Calculated properties

1. Ta-Nb-Au compound Ta2NbAu2 (space group I4/mmm): Ziman's formula (on r²SCAN's electron-phonon coupling, with PBEsol's spin-orbit correction) rise of the phonon-limited resistivity with temperature at 300 K 0.357 % per K